According to SOGGA, Co₃Pd₈ intermetallic (space group C2/m, no. 12) has a total spin moment of 8.65 μB per formula unit.

At the DFT (PBE) level, GdN (space group Fm-3m) shows a net magnetic moment of 7.0 μB/formula unit.

At the DFT (r2SCAN) level, cesium lithium neptunium oxide (Cs₄LiNp₃O₁₂) (space group Immm, no. 71) shows a net magnetisation per formula unit of 0.00 μ_B.

At the DFT (r2SCAN) level, tantalum carbide (Ta₂C) (space group P6₃/mmc, no. 194) shows a total spin moment of 0.00 μB per formula unit.

According to DFT (r2SCAN), La4Rh (space group Pm) has a magnetic moment of 0.62 μB per formula unit.

According to DFT (r2SCAN), potassium sodium niobium oxide (KNa₂NbO₄) (space group Pc, no. 7) has a magnetic moment per formula unit of 0.00 μB.

At the r²SCAN+rVV10 level, BPF6 (space group P1) shows a magnetic moment of 0.00 μB/formula unit.

At the DFT (r2SCAN) level, rubidium rhodium oxide (RbRhO₂) (space group R3̄m, no. 166) shows a total magnetic moment per formula unit of 0.00 μB.

According to r²SCAN+rVV10, Ga₂GeTe (space group P4̄m2, no. 115) has a net magnetisation per formula unit of 0.00 μ_B.

According to r²SCAN+rVV10, ZrTi(CN₂)N₂ (space group P3m1, no. 156) has a total moment μ_tot of 0.00 μB per formula unit.

According to DFT (r2SCAN), ZrTi3C4 (space group R-3m) has a magnetic moment of 0.00 μB per formula unit.

At the DFT (r2SCAN) level, ZrIr₂ intermetallic (space group Pnma, no. 62) shows a net moment of 0.00 μB/formula unit.

According to DFT (r2SCAN), Mn2FeAl3 (space group C2/m) has a magnetic moment per formula unit of 0.00 μB.

According to DFT (r2SCAN), Li3Ga2 (space group R-3m) has a total spin moment of 0.00 μB per formula unit.

According to hybrid DFT (HSE06), barium zirconium sulfide (Ba₆ZrS₈) (space group Fm3̄m, no. 225) has a total magnetic moment of 0.00 μB/formula unit.

According to r²SCAN+rVV10, thallium niobium selenide (Tl₅Nb₃Se₆) (space group P31m, no. 157) has a total spin moment of 0.00 μB per formula unit.